Computed values

Crystal & Space group & System & Theory & Remark & Result \\
\hline
Sc6Au5Ga & Cmmm & - & r2SCAN meta-GGA & - & states at Fermi level with spin-orbit coupling 0.55 per eV per atom \\
intermetallic MgNiAl5 & #123 & - & r2SCAN meta-GGA & - & absorption of a small sphere in water (400 to 700 nm) 9.8 μm²/μm³; absorption of a small sphere in water (700 to 1350 nm) 2.9 μm²/μm³ \\
Bi2CoSnO6 & P21/c & - & r2SCAN+U & - & largest spin moment within a sphere 2.62 μB; best other order less best altermagnet -0.6 meV per magnetic atom \\
cobalt nickel silicide (CoNi5Si2) & #123 & (112) facet & r2SCAN meta-GGA & - & surface energy 2.1 J/m² \\
La2OSe2 & #72 & - & r2SCAN shifted to the HSE06 gap & - & refractive index at long wavelengths 2.52; electronic permittivity 6.34; refractive index at 589 nm 2.70; birefringence at long wavelengths 0.087; birefringence at 589 nm 0.131; onset of direct absorption at 1 per μm 2.65 eV \\
BiRe2O6 & C2/c & - & r2SCAN+SOC & The undoped crystal's own electrons and holes change the coefficient by 10 μV/K or more up to 10²¹ per cm³ at 300 K, up to 10²¹ at 600 K and up to 10²¹ at 900 K, and the second set's often at heavier doping and lower temperature too. Those values, of which some even have their sign reversed, hang on the overlap, and on giving electrons and holes the same relaxation time. r2SCAN can close a real gap. HSE06 gives these bands no gap & undoped conductivity over relaxation time (300 K) 89 ×10¹⁸ per Ω m s; undoped conductivity over relaxation time (600 K) 84 ×10¹⁸ per Ω m s; undoped conductivity over relaxation time (900 K) 79 ×10¹⁸ per Ω m s \\
cesium actinium uranium sulfide (Cs3AcU2S9) & #164 & - & r2SCAN shifted to the HSE06 gap+SOC & - & refractive index at long wavelengths 2.78; electronic permittivity 7.74; refractive index at 589 nm 2.74; birefringence at long wavelengths 0.113; birefringence at 589 nm 0.250; onset of direct absorption at 1 per μm 1.19 eV \\
PtGeSe & #29 & mobile holes (h⁺) & r2SCAN+SOC & The undoped crystal's own electrons and holes change the coefficient by 10 μV/K or more up to 10¹⁸ per cm³ at 600 K and up to 10¹⁹ at 900 K, and the second set's often at heavier doping and lower temperature too. Those values, of which some even have their sign reversed, hang on the gap, and on giving electrons and holes the same relaxation time. r2SCAN usually makes a gap too narrow. HSE06 gives these bands a gap of 0.86 eV & Seebeck coefficient at 900 K (doping 1e+18 per cm³) -5 μV/K; Seebeck coefficient at 900 K (doping 1e+19 per cm³) 422 μV/K; Seebeck coefficient at 900 K (doping 1e+20 per cm³) 318 μV/K; Seebeck coefficient at 900 K (doping 1e+21 per cm³) 141 μV/K \\
Ag2In2Te3S & C2 & - & r2SCAN+rVV10 & - & energy above hull 22 meV/atom; cohesive energy 3.15 eV/atom; density 5.79 g/cm³; formation energy with spin-orbit coupling -0.364 eV/atom \\
intermetallic Rh2PdPt6 & #12 & - & r2SCAN meta-GGA & - & elastic constant (C11) 444 GPa; elastic constant (C12) 135 GPa; elastic constant (C13) 195 GPa; elastic constant (C22) 447 GPa; elastic constant (C23) 144 GPa; elastic constant (C33) 462 GPa \\
InTi4Te8 & R3m & - & r2SCAN+rVV10 & - & field gradient Vzz (In) -3.23 ×10²¹ V/m²; field gradient's asymmetry (In) 0.00; quadrupole coupling size (In) 60.3 MHz; highest NQR line (In) 10.0 MHz \\
lithium iron tin oxide (LiFeSn2O6) & #146 & - & MACE-MPA-0 (machine-learned potential) & not the ground state & bulk modulus 130 GPa \\
HfTaZn4 & F-43m & - & r2SCAN meta-GGA & - & wavelength (dip in reflectance) 410 nm; reflectance (dip in reflectance) 40 % \\
intermetallic TaWCo3 & #9 & - & HISS & - & computed band gap 0.0 eV \\
rock-salt CaO & Fm-3m & Mg on Ca's site & r2SCAN with HSE06 band edges & - & emission width at 300 K (electron capture at charge +1) 0.58 eV \\
non-crystalline B2O3-doped Al2O3 (20 mol% B2O3) & - & - & r2SCAN+rVV10 & a learned potential made the glass & density 3.04 g/cm³ \\
antimony(III) selenide (Sb2Se3) & #43 & - & r2SCAN+SOC & The undoped crystal's own electrons and holes change the coefficient by 10 μV/K or more up to 10¹⁸ per cm³ at 300 K, up to 10¹⁹ at 600 K and up to 10²⁰ at 900 K, and the second set's often at heavier doping and lower temperature too. Those values, of which some even have their sign reversed, hang on the gap, and on giving electrons and holes the same relaxation time. r2SCAN usually makes a gap too narrow. HSE06 gives these bands a gap of 0.39 eV & undoped Seebeck coefficient (300 K) -24 μV/K; undoped Seebeck coefficient (600 K) -17 μV/K; undoped Seebeck coefficient (900 K) -31 μV/K \\
AgMg2GaS4 & I-42m & (110) surface & band alignment in G0W0 (on r2SCAN's bands) & from the mean of two faces 0.3 eV apart & surface ionisation energy by G0W0 at the most stable face 7.44 eV; surface electron affinity by G0W0 3.68 eV \\
mercury bismuth antimonide (Hg4BiSb7) & #156 & - & MACE-MPA-0 (machine-learned potential) & - & volume 32 Å³ per atom \\
rubidium potassium molybdenum selenide (RbKMoSe4) & #11 & - & r2SCAN+rVV10 shifted to the HSE06 gap & - & refractive index at long wavelengths 2.56; electronic permittivity 6.54; refractive index at 589 nm 3.55; birefringence at long wavelengths 0.136; birefringence at 589 nm 0.579; onset of direct absorption at 1 per μm 1.79 eV \\
BiAlO3 & - & (001) film, about 10 Å thick (on the ordered crystal's own axes), with Ga for the outermost Bi & DFT (PBEsol) & - & mean distance to the nearest neighbour 1.869 Å; height between the outermost atoms 6.959 Å; distance from a replaced site to the nearest atom of the rest of the film 1.887 Å \\
zirconium tin sulfide (Zr4SnS10) & #12 & - & DFT-LDA & - & computed smallest direct gap 0.800 eV \\
barium actinium plutonium oxide (Ba2AcPuO6) & #14 & - & r2SCAN shifted to the HSE06 gap & - & refractive index at 589 nm (nearly perpendicular to the ab plane) 2.02; refractive index at 589 nm (along b) 2.03; refractive index at 589 nm (at 4° from a) 2.04 \\
Ge3Si13 & P1 & - & r2SCAN meta-GGA & - & volume 21 Å³ per atom \\